Computed values

PBE gives MgCdO2 (P4/mmm) a mixing energy relative to CdO and MgO in the Fm-3m structure of 133.4 meV/atom.